DFT results

Tc3Cu deposited on a-HfO2 / DFT (r2SCAN) (remark: a learned potential made the glass; this method failed a lab check: effective work function on HfO₂) / eWF 4.073 eV
SnSi6C (space group Pm) / GFN1-xTB (tight binding) / lowest Γ-point phonon frequency excluding acoustic modes (imaginary reported as negative) 33.99 cm^-1
Ti2MnIr (space group P4/mmm), 193Ir Mössbauer spectrum / DFT (r2SCAN) / Ir isomer shift relative to Ir metal 1.36 mm/s
Cs4RbAuO2S (space group P4/mmm) / DFT (r2SCAN) / volumetric mass density 4.511 g cm⁻³ / ⟨d_NN⟩ 2.697 Å / cell length a 5.876 Å / unit-cell edge length c 9.361 Å / mean distance d_avg of the 12 nearest atoms from the S site 3.888 Å
blue vitriol (CuSO4·5H2O) / r²SCANh / Cu spin moment 0.80 Bohr magnetons
K2NbBr4F2 (space group C2/m) / r²SCAN+rVV10 shifted to the HSE06 gap / theoretical absorption onset energy minus bandgap 0.46 eV / E_onset (direct absorption, α = 10/μm) 3.13 eV / direct optical absorption coefficient α at λ = 589 nm 0.00 per μm / ideal solar cell efficiency η (thickness L = 0.5 μm, direct absorption) 1.6 %
Ti5ZnIn2 (space group I4/mmm) / DFT (r2SCAN) / modulus of the indium nuclear quadrupole coupling e²Qq/h 232 MHz / highest NQR transition frequency for In 38.6 MHz
CsF2 (space group I4/mmm), under +1.8% shear between [110] and [001] / DFT (r2SCAN) / lowest Γ-point phonon frequency excluding acoustic modes (imaginary reported as negative) 118.8 cm^-1
K4MgU3O12 (space group Im-3m) / DFT (r2SCAN) / avg. Bader vol. (K) 18.0 Å³ / avg. Bader vol. (Mg) 5.6 Å³ / avg. Bader vol. (U) 13.9 Å³ / avg. Bader vol. (O) 15.4 Å³
Sr3Ni6As4P2 (space group Immm) / DFT (r2SCAN) / theoretical bandgap 0.00 eV
rock-salt BaO (space group Fm-3m), holes / HSE06 + SOC / Seebeck coefficient S at T = 600 K and doping concentration 1e+18 cm⁻³ 759 μV K⁻¹ / Seebeck coefficient S at T = 600 K and doping concentration 1e+19 cm⁻³ 561 μV K⁻¹ / Seebeck coefficient S at T = 600 K and doping concentration 1e+20 cm⁻³ 365 μV K⁻¹ / Seebeck coefficient S at T = 600 K and doping concentration 1e+21 cm⁻³ 186 μV K⁻¹
Ba2Lu2O5 (space group P4/mmm), pressurized to 20 GPa / hybrid DFT (HSE06) / cell length a 4.191 Å / unit-cell edge length c 7.620 Å / volumetric mass density 8.740 g cm⁻³ / ⟨d_NN⟩ 2.219 Å / mean distance d_avg of the 5 nearest atoms from the Lu site 2.083 Å
Im-3m Ta(110) on R-3m RbDyS2(10-14), fit 2 / r²SCAN+rVV10 with HSE06 band edges (remark: this method failed a lab check: a barrier's change between two metals on one substrate; 4f levels left out) / electron injection barrier 0.123 eV / hole injection barrier 3.02 eV
Ag2GeSeS2 (space group Cmc21), electrons / HSE06 + SOC / Seebeck coefficient S at T = 600 K and doping concentration 1e+18 cm⁻³ -367 μV K⁻¹ / Seebeck coefficient S at T = 600 K and doping concentration 1e+19 cm⁻³ -182 μV K⁻¹ / Seebeck coefficient S at T = 600 K and doping concentration 1e+20 cm⁻³ -59 μV K⁻¹
fcc Au(111) deposited on scheelite CaWO4(101), coincidence cell 2 / r²SCAN+rVV10 with HSE06 band edges (remark: this method failed a lab check: a barrier's change between two metals on one substrate) / electron injection barrier 3.10 eV / hole injection barrier 2.48 eV
CaScSe2 (space group P4/mmm) / DFT (r2SCAN) / Debye temperature derived from elastic moduli 371.6 K
Y5Zn2Te2 (space group Cmce) / r²SCAN+rVV10 / bulk modulus 62 GPa
Fr2(NO2)(NO3) (space group Ima2) / DFT (r2SCAN) / nearest-neighbour bond length d(N–O) 1.25 Å / nearest-neighbour bond length d(Fr–O) 3.15 Å
hexagonal NbB2(0001)/monoclinic As2Te3(100) / r²SCAN+rVV10 / minimum interfacial distance 2.61 Å / interface dipole potential 0.0238 eV
Zn2ScAsO6 (space group C2/c) / DFT (r2SCAN) / electron Fröhlich parameter α_e 1.67 / binding energy of the electron polaron 108 meV / effective mass of the electron polaron 0.51 mₑ / effective longitudinal optical phonon frequency 63 meV
LaAu4Sn12 (space group Im-3) / DFT (r2SCAN) / interband ε_2 at 0.5 eV 39 / interband ε_2 at 0.75 eV 50 / interband ε_2 at 1 eV 47 / interband ε_2 at 1.25 eV 68 / interband ε_2 at 1.5 eV 58 / interband ε_2 at 2 eV 38
Ti2VGa (space group P42/mmc) / DFT (r2SCAN) / avg. Bader vol. (Ti) 12.9 Å³ / avg. Bader vol. (V) 14.9 Å³ / avg. Bader vol. (Ga) 21.5 Å³
KGaAl2I8 (space group P-3) / r²SCAN+rVV10 / electron occupation of the 3p subshell per potassium atom 6.0 / DOS-weighted average of E − E_VBM over occupied K 3p states -14.10 eV / electron occupation of the 4s subshell per gallium atom 1.9 / DOS-weighted average of E − E_VBM over occupied Ga 4s states -3.28 eV / electron occupation of the 4p subshell per gallium atom 1.1 / electron occupation of the 3p subshell per aluminum atom 1.8
Bi6TeO12 (space group R-3), Sn dopant on a Bi site (SnBi) / r²SCAN+rVV10 with HSE06 band edges / ZPL position for hole capture by a center of charge -1 1.97 eV / Franck-Condon shift d_FC for capture of a hole by a center of charge -1 0.93 eV / average phonon energy ⟨ħω⟩ for hole trapping at a defect of charge -1 49 meV / classical barrier height E_b for nonradiative h⁺ capture at q = -1 0.29 eV / peak emission energy E_em for hole capture at charge -1 (if radiative) 1.04 eV / full width at half maximum of the emission band at 300 K for hole capture at charge -1 0.58 eV
La2Au6Al (space group P-3m1) / DFT-PBEsol (remark: without LO-TO splitting) / ω_max(Γ) 285 cm^-1
HAsO3 (space group P21/c) / r²SCAN+rVV10 / m* of holes at 10° from the c-axis 4.5 mₑ / m_h* (∥ b) 8.2 mₑ / effective hole mass along a direction tilted 10° from the normal to the b–c plane 17 mₑ
SnSiTe3 (space group P-31m) / r²SCAN+rVV10 / formation energy -0.19 eV/atom
a-Ca0.8Si0.2O1.2 on top of Si / dielectric-dependent PBE0 (remark: a learned potential made the glass; this method failed its lab check) / theoretical forbidden gap width of the dielectric 5.913 eV
TlSe-type InGaTe2 (space group I4/mcm) / r²SCAN+rVV10 / L* (CIELAB colour) 74 / redness (a*) 0.00 / color parameter b* -5 / CIELAB chroma 5
Cs2Ru(NO)Cl5·2H2O (space group P21/c) / r²SCAN shifted to the HSE06 gap / long-wavelength index of refraction 1.77 / ε_inf 3.13 / 589 nm refractive index 1.81 / Δn(λ → ∞) 0.084 / birefringence value (Δn) at λ = 589 nm 0.102 / Abbe's number 22
Ca5Pd4Au (space group P4/mmm) / DFT (r2SCAN) / DOS at the Fermi level (SOC included) 0.34 per eV per atom
amorphous SiN0.515 (mass density 2.391 g cm⁻³) / r²SCAN+rVV10 (remark: a learned potential made the glass) / Young's modulus 143.542 GPa / average coordination number 3.573 / average bond length 2.036 Å / E_form -0.438 eV/atom / pressure P -5.260 GPa